DFT results

## Cs₂PaI₂Br₄ [C2/m]
r2SCAN+rVV10 results
ΔE to next VB (same spin): 1.89 eV
energy separation between the spin-up and spin-down valence-band maxima: 1.91 eV

## Ag3MnF7 [Cm]
r2SCAN+U results
ΔE to next VB (same spin): 0.11 eV

## V₂O₃ [P1̄]
r2SCAN+U results
ΔE to next VB (same spin): 0.01 eV

## YPuBr₆ [C2]
r2SCAN+rVV10 results
ΔE to next VB (same spin): 0.17 eV